Calculated properties

PET-OMat-S (machine-learned potential) run on Ba2LaRuO6 in R-3, +1% uniaxial strain along [11-20] (remark: not the ground state) finished: ΔE vs. the undeformed cell = 0.386 meV per atom, uniaxial stress (+ tensile, − compressive) = 0.980 GPa
r²SCAN+rVV10 run on PdSe₂ in P2₁/c, +2% biaxial strain in the (001) plane finished: ΔE vs. the undeformed cell = 3.423 meV per atom, average in-plane stress (tensile positive) = 1.272 GPa
vdW-DF run on K2Li2TiSe4 in C222, +2.25% shear strain between [100] and [001] finished: ΔE vs. the undeformed cell = 0.539 meV per atom, shearing stress = 0.262 GPa
non-SCC DFTB (tight binding) run on beta-tridymite SiO₂ in P6₃/mmc, +3.6% shear strain between [1-100] and [0001] finished: ΔE vs. the undeformed cell = 3.116 meV per atom, shearing stress = 1.710 GPa
SevenNet-0 (machine-learned potential) run on LaFeSi in P4/nmm, +3% biaxial strain in the (100) plane, other dimensions held finished: ΔE vs. the undeformed cell = 16.92 meV per atom, average in-plane stress (tensile positive) = 4.199 GPa
r2SCAN run on CdO in Fm-3m, +2.25% uniaxial strain along [001] finished: ΔE vs. the undeformed cell = 2.721 meV per atom, uniaxial stress (+ tensile, − compressive) = 2.995 GPa
MS0 run on HfTiN₂S in I4mm, +1% biaxial strain in the (001) plane, other dimensions held finished: ΔE vs. the undeformed cell = 2.895 meV per atom, average in-plane stress (tensile positive) = 2.976 GPa
SevenNet-0 (machine-learned potential) run on Hf6CN2 in P-31m, -1.5% biaxial strain in the (10-10) plane finished: ΔE vs. the undeformed cell = 6.605 meV per atom, average in-plane stress (tensile positive) = -4.596 GPa
r2SCAN run on YZrIr2Al in I-4m2, +2.4% uniaxial strain along [001] (remark: doubtful) finished: ΔE vs. the undeformed cell = 4.840 meV per atom
WC run on Pb₂CdSn₂S₅ in R-3m, -1.5% biaxial strain in the (0001) plane finished: ΔE vs. the undeformed cell = 3.117 meV per atom, average in-plane stress (tensile positive) = -1.398 GPa
SevenNet-l3i5 (machine-learned potential) run on Ti₆C₃N₂ in C2/m, -3% biaxial strain in the (010) plane, other dimensions held finished: ΔE vs. the undeformed cell = 34.69 meV per atom, average in-plane stress (tensile positive) = -18.08 GPa
MACE-MPA-0 (machine-learned potential) run on RhAgP₂O₈ in C2/m, +1% biaxial strain in the (001) plane finished: ΔE vs. the undeformed cell = 1.115 meV per atom, average in-plane stress (tensile positive) = 1.359 GPa
PET-OMAD-S+D3(BJ) (machine-learned potential) run on InTe in R-3m, -2.4% biaxial strain in the (0001) plane, other dimensions held finished: ΔE vs. the undeformed cell = 8.914 meV per atom, average in-plane stress (tensile positive) = -1.870 GPa
PBEsol run on LaInO₃ in P6₃/mmc, -1.2% biaxial strain in the (0001) plane finished: ΔE vs. the undeformed cell = 2.952 meV per atom, average in-plane stress (tensile positive) = -2.443 GPa
MACE-MPA-0+D3(BJ) (machine-learned potential) run on Sb₄TeSe₃Cl₄ in P3m1, -0.8% biaxial strain in the (0001) plane finished: ΔE vs. the undeformed cell = 0.707 meV per atom, average in-plane stress (tensile positive) = -0.475 GPa
PBEsol run on Cs4Tl4Te4SeS in P-1, -2.25% biaxial strain in the (001) plane finished: ΔE vs. the undeformed cell = 2.790 meV per atom, average in-plane stress (tensile positive) = -0.461 GPa
vdW-DF2 run on Sc2ZnSb4 in P-4m2, -1.6% biaxial strain in the (001) plane (remark: doubtful) finished: ΔE vs. the undeformed cell = 4.032 meV per atom
LDA run on Li3N in P6/mmm, +1% biaxial strain in the (0001) plane finished: ΔE vs. the undeformed cell = 1.182 meV per atom, average in-plane stress (tensile positive) = 1.682 GPa
HSE06 run on Ni₂Ga₂Sn in P-3m1, -1.5% biaxial strain in the (0001) plane (remark: doubtful) finished: ΔE vs. the undeformed cell = 5.148 meV per atom
PET-MAD-S 1.6+D3(BJ) (machine-learned potential) run on pyrochlore Bi₂Sn₂O₇ in Fd-3m, -1% uniaxial strain along [110] finished: ΔE vs. the undeformed cell = 0.837 meV per atom, uniaxial stress (+ tensile, − compressive) = -2.009 GPa
r2SCAN run on Nb₄VRh₅ in P4/mmm, -1.5% biaxial strain in the (001) plane (remark: doubtful) finished: ΔE vs. the undeformed cell = 8.182 meV per atom
SevenNet-0+D3(BJ) (machine-learned potential) run on stibnite Sb2S3 in Pnma, +2.25% shear strain between [001] and [010] finished: ΔE vs. the undeformed cell = 0.953 meV per atom, shearing stress = 0.591 GPa
r2SCAN run on monoclinic HfO₂ in P2₁/c, +4.5% shear strain between [100] and [010] finished: ΔE vs. the undeformed cell = 10.31 meV per atom, shearing stress = 6.334 GPa
HSE06 run on TlSe-type InGaTe₂, -1% biaxial strain in the (110) plane finished: ΔE vs. the undeformed cell = 1.213 meV per atom, average in-plane stress (tensile positive) = -0.560 GPa